{"compound": "Ti2FeIr9", "space_group": "P4/mmm", "system": "193Ir Mössbauer spectrum", "method": "DFT-r2SCAN", "average Mössbauer isomer shift (IS) referenced to iridium metal [mm/s]": 0.61}
{"compound": "SnHgAg2Te2S2", "space_group": "C2", "system": "Li incorporated on the Hg sublattice (Li_Hg), growth conditions most conducive to defect formation", "method": "r2SCAN+rVV10 with HSE06 band edges", "defect formation energy E^f for a mid-gap Fermi level [eV]": 0.49}
{"compound": "wolframite-type TaScO4", "space_group": "P2/c", "method": "GW (G0W0 from HSE06)", "calculated largest energy gap near the Fermi level [eV]": 6.534, "calculated HOMO-LUMO energy gap ΔEHL [eV]": 6.534}
{"compound": "Nb3Rb2Cl9", "space_group": "C2/m", "method": "r2SCAN+rVV10", "E_hull [meV/atom]": 0.0, "cohesive energy of the solid [eV/atom]": 4.25, "density ρ [g/cm^3]": 3.49}
{"compound": "AlRuFeNb", "space_group": "F-43m", "method": "r2SCAN+SOC", "VB split-off energy [eV]": 0.035, "magnitude of the valence-band spin splitting [meV]": 0.00, "spin splitting of the conduction band [meV]": 0.00}
{"compound": "TlVF3", "space_group": "Pm-3m", "method": "PBEsol+U", "net magnetic moment μ [μB per atom]": 0.00}
{"compound": "AlInCdGeP4", "space_group": "I-4", "system": "start: r²SCAN", "method": "G0W0 from r2SCAN", "smallest direct energy gap from single-shot GW with r²SCAN orbitals and eigenvalues [eV]": 1.86, "r2SCAN-based G0W0 direct–fundamental gap difference [eV]": 0.00}
{"compound": "Al3CuTb3Ge2", "space_group": "P-62m", "method": "DFT-r2SCAN", "principal component of the electric field gradient at the copper site [×10²¹ V/m²]": -1.46, "EFG asymmetry parameter η at the Cu site": 0.00, "size of the Cu NMR quadrupolar coupling CQ [MHz]": 7.75, "position of the highest-frequency peak in the copper NQR spectrum [MHz]": 3.87, "principal component of the electric field gradient at the aluminum site [×10²¹ V/m²]": 1.01, "EFG asymmetry parameter η at the Al site": 0.79}
{"compound": "SrNaP", "space_group": "P4/nmm", "method": "DFT-r2SCAN", "conduction-band effective mass [m₀]": 0.17}
{"compound": "ZnSr2N2", "space_group": "I4/mmm", "method": "DFT-r2SCAN", "wavenumber ν̃ of the most intense IR line [cm⁻¹]": 662, "intensity of the strongest IR band [km/mol]": 1921, "total integrated IR intensity [km/mol]": 4056, "ωLO,max [cm⁻¹]": 770}
{"compound": "I4/mmm Ba2HfS4(001) on Fm-3m MgSe(100)", "method": "r2SCAN+rVV10", "work per unit area to separate the interface into two free surfaces [J/m²]": 0.445, "shortest nearest-neighbour distance across the interface [Å]": 2.67, "interfacial dipole energy [eV]": -0.977}
{"compound": "Pu6VO12", "space_group": "P-1", "method": "r2SCAN+U", "magnetisation μ0M [T]": 1.24, "spin polarisation at the Fermi level [%]": 100}
{"compound": "SnAuLi2", "space_group": "F-43m", "method": "DFT-r2SCAN", "Au 5d projected DOS at the Fermi level (states/eV per Au atom)": 0.097, "Sn 5s projected DOS at the Fermi level (states/eV per Sn atom)": 0.034, "Sn 5p projected DOS at the Fermi level (states/eV per Sn atom)": 0.65}
{"compound": "C18H14Br4N2O6", "space_group": "P-1", "method": "r2SCAN+rVV10", "2p-projected electron count per C site in the occupied bands": 2.5, "occupied C 2p band center relative to the valence band maximum [eV]": -5.21, "1s-projected electron count per H site in the occupied bands": 0.6, "occupied H 1s band center relative to the valence band maximum [eV]": -6.53, "2p-projected electron count per O site in the occupied bands": 4.8, "occupied O 2p band center relative to the valence band maximum [eV]": -3.10}
{"compound": "Y2O", "space_group": "P-3m1", "system": "keeping the Sc2O lattice", "method": "r2SCAN+rVV10", "D(E) averaged from about 0.2 eV below to about 0.2 eV above EF [states/eV per atom]": 0.789, "average vF [10⁵ m/s]": 2.578}
{"compound": "NiCuTl2Cl6", "space_group": "I4/mmm", "method": "DFT-HSE06", "calculated smallest valence-to-conduction band separation at the same k-point [eV]": 2.05, "calculated band gap including spin-orbit coupling [eV]": 2.03}
{"compound": "Be2CdSe3", "space_group": "Fdd2", "system": "Se self-interstitial (Se_i)", "method": "r2SCAN with HSE06 band edges", "(2+/+) defect level above the top of the valence band [eV]": 0.30, "(2+/+) defect level below the bottom of the conduction band [eV]": 3.04, "(+/0) defect level above the top of the valence band [eV]": 0.58, "(+/0) defect level below the bottom of the conduction band [eV]": 2.76, "(0/2-) defect level above the top of the valence band [eV]": 2.46, "(0/2-) defect level below the bottom of the conduction band [eV]": 0.88}
{"compound": "TaCuBi2O6", "space_group": "P21/c", "method": "DFT-r2SCAN", "electron density-of-states effective mass [m₀]": 0.62, "conduction-band effective DOS at 300 K [per cm³]": 1.2e+19, "energy separation to the next conduction band [eV]": 0.62, "valence-band hole effective mass [m₀]": 1.7, "density of states effective mass of holes [m₀]": 1.6, "valence band effective density of states Nv at 300 K [per cm³]": 5.2e+19}
{"compound": "TiAs", "space_group": "P-6m2", "system": "ε_biax = -2% in the (0001) plane", "method": "TPSS", "D(E) averaged from about 0.2 eV below to about 0.2 eV above EF [states/eV per atom]": 0.672, "average vF [10⁵ m/s]": 2.742, "spin polarization near EF [%]": -21.44, "largest on-site spin moment [μ_B]": 0.539, "E_strained − E_unstrained [meV/atom]": 8.275, "average in-plane stress (tensile positive) [GPa]": -3.429}
{"compound": "Sn in place of Si at the interface of TiSi(101) on Si(001)", "system": "1.69×10¹⁴ per cm²", "method": "DFT-r2SCAN", "remark": "an idealized interface; this method failed its lab check", "segregation energy from bulk Si [eV]": -0.29, "interfacial segregation energy relative to bulk TiSi [eV]": -1.46, "partitioning energy (bulk TiSi minus bulk Si) [eV]": 1.17, "change in electron barrier height upon doping [eV]": -0.04}
{"compound": "Cd2Ge2AsP3", "space_group": "C2", "method": "DFT-r2SCAN", "C46 [GPa]": 0.6}
{"compound": "Pnma SrZrO3(010)/C2/c V2Se9(110)", "method": "r2SCAN+rVV10", "work per unit area to separate the interface into two free surfaces [J/m²]": 0.741, "shortest nearest-neighbour distance across the interface [Å]": 1.76, "interfacial dipole energy [eV]": -0.959}
{"compound": "Ru2FeTa", "space_group": "P4/mmm", "method": "DFT-PBEsol", "V/N [Å³/atom]": 13.7}
{"compound": "MgCs4S3", "space_group": "P21", "method": "r2SCAN+rVV10", "density ρ [g/cm^3]": 3.93, "energy relative to the most stable decomposition products [meV/atom]": 54, "cohesive energy of the solid [eV/atom]": 3.16}
{"compound": "Ba4SnTe5", "space_group": "I4", "method": "r2SCAN+rVV10", "highest phonon frequency ω_max [cm⁻¹]": 146, "highest zone-center longitudinal optical phonon frequency [cm⁻¹]": 146, "average phonon wavenumber [cm⁻¹]": 80, "first-moment Debye temperature [K]": 153, "largest gap in the vibrational density of states (VDOS) [cm⁻¹]": 0, "E_ZPE [meV/atom]": 14.9}
{"compound": "Sr3Rh(CN)3", "space_group": "P63/m", "method": "DFT-r2SCAN", "density ρ [g/cm^3]": 3.97, "energy relative to the most stable decomposition products [meV/atom]": -46, "cohesive energy of the solid [eV/atom]": 5.54}
{"compound": "antiperovskite AlLa3N (110) surface", "space_group": "Pm-3m", "method": "DFT-r2SCAN", "E_vac − EF [eV]": 2.14}
{"compound": "Zr3CN2 (0001) surface", "space_group": "P-3m1", "system": "N-terminated, with Zr beneath and, on the other side, Zr-terminated, with C beneath", "method": "DFT-r2SCAN", "average surface formation energy [J/m²]": 2.78, "average tensile surface stress (τ11 + τ22)/2 [N/m]": -2.8}
{"compound": "MoWSe4", "space_group": "P-6m2", "system": "Nb incorporated on the W sublattice (Nb_W), growth conditions most conducive to defect formation", "method": "r2SCAN+rVV10 with HSE06 band edges", "defect formation energy E^f for a mid-gap Fermi level [eV]": -0.23}
{"compound": "Ga2Te3", "space_group": "R-3m", "system": "keeping the In2Te3 lattice", "method": "r2SCAN+rVV10", "remark": "without LO-TO splitting", "highest optical phonon frequency at Γ [cm⁻¹]": 167}
{"compound": "MnTi4Se8", "space_group": "R-3m", "system": "Sn incorporated on the Ti sublattice (Sn_Ti) (site 2 of 2), substitution level 1/16", "method": "DFT-r2SCAN", "remark": "doubtful", "substitutional energy [eV]": 2.80}
{"compound": "ZrSc2Tl2Se6", "space_group": "C2/m", "method": "r2SCAN+rVV10", "average net Bader charge per Tl atom [e]": 0.62, "average net Bader charge per Sc atom [e]": 1.79, "average net Bader charge per Zr atom [e]": 2.06, "average net Bader charge per Se atom [e]": -1.15}